Computed values

| formula | space group | theory | remark | result |
|---|---|---|---|---|
| AgFeCl5 | P2_1/m | r²SCAN+rVV10 | the magnetic order is undecided | maximum local magnetic moment 3.71 Bohr magnetons; spontaneous magnetization 0.24 T; energy advantage of parallel spin alignment over the best alternative arrangement 1 meV per magnetic atom |
| LiCrF6 | R-3 | r²SCAN+U | the magnetic order is undecided | maximum local magnetic moment 0.87 Bohr magnetons; spontaneous magnetization 0.13 T; energy advantage of parallel spin alignment over the best alternative arrangement 1 meV per magnetic atom |
| NaPbFe2O6 | Fm-3m | DFT-r2SCAN | - | maximum local magnetic moment 2.96 Bohr magnetons; spontaneous magnetization 0.77 T; unsigned degree of spin polarisation at EF 35 %; energy advantage of parallel spin alignment over the best alternative arrangement 72.1 meV per magnetic atom |
| CrTi3O8 | Cmmm | DFT-r2SCAN | the magnetic order is undecided | maximum local magnetic moment 1.70 Bohr magnetons; spontaneous magnetization 0.00 T; energy advantage of parallel spin alignment over the best alternative arrangement 0.0 meV per magnetic atom |